{"formula": "Ti(CO3)2", "sg": "R-3", "xc": "DFT-r2SCAN", "formation energy from the elements [eV/atom]": -1.96}